First-principles data

According to r2SCAN+D3, AgBiP2S6 [#2] has a conventional cell volume of 436.2 Å³ and a number of atoms in the cell of 20.